Computed values

[r2SCAN] PtSrSi(520) surface (space group No. 198): surface energy = 1.20 J/m2
[MGGAC] BiEr₂N₂ (space group No. 139), at the lattice parameters of Er₂BiO₂: total magnetic moment per atom = 1.45 μ_B/atom
[r²SCAN+rVV10] CuPtTe4 (space group P2/m): bare Drude plasma energy = 3.88 eV, unscreened plasma energy (minimum over polarisation directions) = 2.68 eV, ħω of the lowest plasmon = 17.75 eV, plasmonic figure of merit −ε′/ε″ at 633 nm = 0.09, αs (opaque sample) = 43 %, visible light transmittance of a 10 nm film = 27 %
[TASK] AlAgS₂ (space group No. 166), (0001) in-plane biaxial strain of +1%: computed smallest valence-to-conduction band gap at the same k-point = 3.474 eV; vs measured: unstrained AlAgS2 (chalcopyrite, I-42d): band gap = 3.13 eV
[r2SCAN] GaNiSc (space group No. 12): bare Drude plasma energy = 4.41 eV, unscreened plasma energy (minimum over polarisation directions) = 3.51 eV, ħω of the lowest plasmon = 14.35 eV, plasmonic figure of merit −ε′/ε″ at 633 nm = 0.15, αs (opaque sample) = 40 %, visible light transmittance of a 10 nm film = 26 %
[r²SCAN+D3(BJ)] AsTe (space group No. 225), uniaxial strain ε = -0.5% along [001]: cell volume per atom = 25.1 A^3/atom
[r2SCAN] SrRhAl4 (space group Pmma): (ρλ)_max (worst transport axis) = 29.9 ×10⁻¹⁶ Ω m²
[r2SCAN] Pd₂NiCu₃O₆ (space group No. 53): computed band-gap energy = 0.82 eV
[HSE06] amorphous Nb2O5, Ru on Nb's site, mean over sites (remark: this method missed its lab check; a learned potential made the glass): vertical trap level above the valence band edge for q = -3 → -2 = 2.86 eV, vertical charge transition level below the CBM, charge -3 to -2 = 1.45 eV
[r2SCAN] Sc6PdAg5 (space group Cmmm): reflection dip wavelength λ_dip = 520 nm, dip reflectivity R_dip = 29 %
[r2SCAN] BiPt₂Ca₅ (space group No. 140): distance between nearest platinum atoms = 2.75 angstrom, shortest Ca–Pt bond length = 2.98 angstrom, shortest Ca–Bi bond length = 3.39 angstrom
[r²SCAN+rVV10] Fm-3m CaTe(100) on R-3m RbNdSe2(10-14): W_sep = 0.835 J/m2, shortest nearest-neighbour distance across the interface = 2.96 angstrom, interface dipole Δ = 0.743 eV